Calculated properties

| compound | symmetry | theory | remark | result |
|---|---|---|---|---|
| ScPtAl | #62 | HSEsol | - | net moment 0.00 μB/formula unit |
| ZrRuGa | P-62m | DFT-PBE | - | total spin moment per formula unit 0.00 μB |
| LiPb2TeO6 | R-3 | DFT-r2SCAN | - | magnetic moment per formula unit 0.00 μB |
| Ba2ZrMoO6 | #131 | r2SCAN+U | - | magnetic moment 0.00 μB/formula unit |
| LuCoSn4 | Cmmm | DFT-PBE | - | total spin moment per formula unit 0.00 μB |
| NaCa4AlAs4 | #8 | DFT-HSE06 | - | net magnetic moment 0.00 μB per formula unit |
| Cd2Mn3O8 | #12 | r2SCAN+U | the magnetic order is undecided | net moment 9.00 μB per formula unit |
| SrSn2 | #164 | r2SCAN+rVV10 | - | net moment 0.00 μB/formula unit |
| CoC4N2H4I2 | Cmmm | rVV10 | another spin order may be lower | magnetic moment 1.00 μB per formula unit |
| NbTc2As | #225 | DFT-r2SCAN | - | total magnetic moment per formula unit 0.00 μB |
| Hg3Te2Se | #9 | r2SCAN+rVV10 | - | net moment 0.00 μB per formula unit |
| LiGd2RuO6 | #14 | DFT-r2SCAN | - | total magnetic moment per formula unit 0.00 μB |
| potassium tetrafluoroaurate (KAuF4) | #140 | DFT-r2SCAN | - | net magnetic moment 0.00 μB per formula unit |
| Ag6ZnF12 | #148 | DFT-r2SCAN | - | net magnetic moment 4.00 μB/formula unit |
| Ba4Cu | #164 | vdW-DF3-opt2 | - | net moment 0.00 μB/formula unit |
| OsGa3 | #136 | r2SCAN+rVV10 | - | total spin moment 0.00 μB per formula unit |
| HfSe | #187 | r2SCAN+rVV10 | - | total spin moment 0.00 μB/formula unit |
| Cr2AlGe3 | #5 | DFT-r2SCAN | - | net magnetic moment 0.00 μB/formula unit |
| Ni4LiCu | #10 | HISS | another spin order may be lower | total magnetic moment 3.05 μB/formula unit |
| V3GaC2 | #194 | DFT-r2SCAN | - | magnetic moment 0.00 μB/formula unit |
| Gd2AsI2 | #164 | r2SCAN+rVV10 | the magnetic order is undecided | total spin moment per formula unit 0.00 μB |
| Ag2Be7Te8 | #115 | r2SCAN+rVV10 | - | magnetic moment per formula unit 0.00 μB |
| L21 Co2MnGa | - | DFT-PBE | - | total magnetic moment 4.14 μB per formula unit |
| CuCrP2S6 | P21/c | r2SCAN+rVV10 | - | magnetic moment per formula unit 0.00 μB |
| TiMnO4 | #14 | WC | - | magnetic moment 0.00 μB per formula unit |
| Rb2MnI6 | Fm-3m | DFT-PBEsol | other calculations of this phase find no net moment | net moment per formula unit 3.07 μB |
| Rb2Sr(O2)2 | #70 | DFT-r2SCAN | - | total spin moment 0.00 μB per formula unit |
| SmPdCu4 | #160 | DFT-r2SCAN | 4f moments left out | net moment per formula unit 0.00 μB |
| MnAl2Te4 | I-42m | DFT-PBE | - | net moment per formula unit 0.00 μB |
| BaNdFe2O5 | P4/mmm | r2SCAN+U | 4f moments left out | magnetic moment 0.00 μB/formula unit |
| MgV2S3 | #194 | DFT-r2SCAN | - | net moment per formula unit 0.00 μB |
| V4Au5N3 | #187 | DFT-r2SCAN | - | total spin moment per formula unit 0.00 μB |